* lithium aluminum disulfide (LiAlS₂) (space group I4̄2d): DD-r2SCANH calculated band gap 5.55 eV
* Pb₂SbTe₂ (space group R3̄m), spin polarisation off: r2SCAN+rVV10 ΔHf -0.34 eV atom⁻¹
* lutetium tantalate (LuTaO₄) (space group P1̄): DFT-PBEsol crystal density 10.03 g cm⁻³ [experimental value: LuTaO4 (phase not stated): density = 9.75 g/cm³]
* CuZn₂GaTe₄ (space group I4̄2m): DFT-HSE06 calculated smallest direct band-gap energy Eg,dir 1.68 eV, crystal density 5.67 g cm⁻³